Calculated properties

* tetragonal Mg-Ga-Zn compound MgGa₂Zn₂ in I4/mmm, no. 139: HSE06 hybrid DFT conventional cell volume (10 atoms) 180.9 Å³, volume per atom 18.09 Å³
* Sm2CuS4 in I4/mmm: PET-OMat-S (machine-learned potential) cell volume V (Z = 2) 292.6 Å³
* CrHfCN in Imma: DFT (PBEsol) (remark: doubtful: it relaxed to a cell whose proportions differ from the given one's by over 8%) unit cell volume 166.5 Å³, number of formula units Z 4
* monoclinic Ca₄Sn₂S₃O₅ in Pm, no. 6: PET-OMat-S+D3(BJ) (machine-learned potential) cell volume V 243.0 Å³, number of atoms in the cell 14, volume per atom 17.36 Å³
* tetragonal lanthanum gallium antimonide La₅Ga₂Sb in I4/mcm, no. 140: r2SCAN meta-GGA unit cell volume (32 atoms) 989.8 Å³, volume per atom 30.93 Å³
* rhombohedral In₂AsSb in R3m, no. 160: DFT (PBEsol) cell volume V (hexagonal axes) 753.8 Å³, number of atoms in the cell 24, volume per atom 31.41 Å³
* triclinic GaB₄As₂P₂Sb in P1, no. 1: DFT-LDA unit cell volume (Z = 1) 146.8 Å³
* BaCa3Zn2N4 in Amm2: DFT (PBE) cell volume V 364.4 Å³, number of formula units Z 2, volume per atom 18.22 Å³
* rhombohedral Hf₂InC (hafnium indium carbide) in R3̄m, no. 166: r2SCAN+rVV10 volume of the unit cell (hexagonal axes) 208.6 Å³, number of formula units Z 3, volume per atom 17.38 Å³
* AgPS in Pnma: SevenNet-0 (machine-learned potential) volume of the unit cell (12 atoms) 262.5 Å³
* antifluorite Li2Te in Fm-3m: PET-OMat (a learned potential that was trained on PBE), at its own relaxed structure and not DFT's cell volume V (Z = 4) 276.1 Å³
* TiCr2AlC2 in P63/mmc: r2SCAN meta-GGA unit-cell volume 133.7 Å³, number of formula units Z 2